First-principles data

[MACE-MPA-0 (machine-learned potential)] PbAg2SiSTe3 in Cm, No. 8: softest optical mode frequency at q = 0 (negative if unstable) = 13.57 cm^-1
[hybrid DFT (HSE06)] LaYPdZn in F-43m, No. 216: softest optical mode frequency at q = 0 (negative if unstable) = 42.25 cm^-1